Calculated properties

RbNaS in P4/nmm, N on S's site; r2SCAN+rVV10 with HSE06 band edges; ZPL (h⁺ capture at q = -1) 2.84 eV; Franck-Condon shift d_FC for capture of a hole by a center of charge -1 0.56 eV; mean phonon energy of the q → q + 1 hole-capture transition with q = -1 26 meV; lower bound on the Huang–Rhys factor S for hole capture in charge state -1 21.2; classical barrier ΔE_b for non-radiative hole capture in the -1 charge state 2.34 eV; PL peak position for radiative hole capture by the -1 charge state 2.29 eV
PbBe2P2O8 in No. 14; r²SCAN; shear modulus G 43.1 GPa; Young's modulus 109 GPa; Poisson's ratio ν 0.26; D_calc 4.48 g/cm3; bulk modulus of elasticity 66.4 GPa; universal anisotropy index A^U 1.5 [experiment: density 4.504 g/cm³ (hurlbutite type, calculated from X-ray cell, X-ray diffraction)]
RhCu2SeS2 in No. 12; r²SCAN; imaginary part of the dielectric constant due to interband transitions at 0.5 eV 24; imaginary part of the dielectric constant due to interband transitions at 0.75 eV 15; imaginary part of the dielectric constant due to interband transitions at 1 eV 15; imaginary part of the dielectric constant due to interband transitions at 1.25 eV 19; imaginary part of the dielectric constant due to interband transitions at 1.5 eV 17; imaginary part of the dielectric constant due to interband transitions at 2 eV 12
SnRhCuS4 in No. 74; r²SCAN; elastic stiffness constant C11 168 GPa; elastic stiffness constant C12 52.8 GPa; elastic stiffness constant C13 71.3 GPa; elastic stiffness constant C22 162 GPa; elastic stiffness constant C23 68.3 GPa; elastic stiffness constant C33 149 GPa
ZnMgSe2 in No. 122, Li substitutional on Mg (Li_Mg); r2SCAN+rVV10 with HSE06 band edges (remark: further charges may be stable); emission linewidth at 300 K for electron capture by the 0 charge state 0.38 eV
GaK2CsBr4 in No. 63; r2SCAN+rVV10 shifted to the HSE06 gap; index of refraction along a at a wavelength of 589 nm 1.86; RI at 589 nm (along b) 1.84; RI at 589 nm (along c) 1.81
RuVNbC in No. 187; HSE06; calculated electronic band gap 0.00 eV
Hf3AuN2 in No. 194; r²SCAN; imaginary part of the dielectric constant due to interband transitions at 0.5 eV 53; imaginary part of the dielectric constant due to interband transitions at 0.75 eV 60; imaginary part of the dielectric constant due to interband transitions at 1 eV 47; imaginary part of the dielectric constant due to interband transitions at 1.25 eV 28; imaginary part of the dielectric constant due to interband transitions at 1.5 eV 24; imaginary part of the dielectric constant due to interband transitions at 2 eV 15
SrNiF6(11-20) grown on CrN(100); r2SCAN+rVV10; work of separation 2.99 J/m2; minimum atom–atom distance between film and substrate 1.83 Å; interface dipole potential step ΔV 3.59 eV
AgTeO4 in No. 10; r2SCAN+rVV10; minimum Te–O interatomic distance 1.90 Å; minimum Ag–O interatomic distance 2.10 Å
CdC2H3PO3·H2O in Pmn21; r2SCAN+rVV10; barrier height for polarisation switching, upper bound 483 meV atom⁻¹; E_nonpolar − E_polar 483 meV atom⁻¹
Sn2Ni2TiHf in No. 6; r²SCAN; average Hf Bader charge 1.59 e; average Ti Bader charge 1.40 e; average Ni Bader charge -1.18 e; average Sn Bader charge -0.31 e
Sr2YAlTe5 in Cmc21, Y on Sr's site, site 4a at 0 0.12 0.36, in the growth that favours it most; r2SCAN+rVV10 with HSE06 band edges (remark: further charges may be stable); E_form at the VBM (q = +1) -0.77 eV; E_form at the VBM (q = 0) 0.97 eV
Ca2Pd6Te in C2/m; r²SCAN; principal component of the electric field gradient at the calcium site 0.84 ×10²¹ V/m²; EFG asymmetry (Ca) 0.06; modulus of the calcium nuclear quadrupole coupling e²Qq/h 0.830 MHz; position of the highest-frequency peak in the calcium NQR spectrum 0.178 MHz; principal component of the electric field gradient at the tellurium site -3.43 ×10²¹ V/m²; EFG asymmetry (Te) 0.37
NbMnCa2O6 in No. 11; r2SCAN+U shifted to the HSE06 gap; refractive index extrapolated to infinite wavelength 2.17; high-frequency dielectric constant 4.70; real refractive index (589 nm) 2.27; Δn(λ → ∞) 0.107; Δn at 589 nm 0.178; photon energy at which the direct absorption coefficient reaches 1 μm⁻¹ 2.70 eV
MoV2O5 in No. 15; r2SCAN+U (remark: the magnetic order is undecided); highest magnetic moment on any atom 1.48 μ_B; J_s 0.38 T; Fermi-level spin polarization magnitude 96 %; ferromagnetic stabilization energy relative to the lowest competing magnetic order -3 meV per magnetic atom